Q: What does r2SCAN+rVV10 give for hexagonal BeO(10-10)/α-Al(100) (remark: an idealized interface; this method failed its lab check)?
A: The ion-relaxed inverse interfacial capacitance C_i⁻¹ is -2.1 m²/F and the static EOT adder with relaxed ions is -0.7 Å.

Q: What does r2SCAN+rVV10 give for trigonal Ca(OH)2(0001)/α-W(110) (remark: an idealized interface; this method failed its lab check)?
A: The ion-relaxed inverse interfacial capacitance C_i⁻¹ is -3.0 m²/F and the static EOT adder with relaxed ions is -1.0 Å.

Task: estimate the r2SCAN+rVV10 result for Pnma CaZrO3(100) on monolayer WS2 (remark: an idealized interface; this method failed its lab check).
Answer: ion-relaxed inverse interfacial capacitance C_i⁻¹ 6.5 m²/F and static EOT adder with relaxed ions 2.2 Å

Q: What does r2SCAN+rVV10 give for cubic CaF2(110)/rutile-type RuO2(100) (remark: an idealized interface; this method failed its lab check)?
A: The ion-relaxed inverse interfacial capacitance C_i⁻¹ is 3.9 m²/F and the static EOT adder with relaxed ions is 1.3 Å.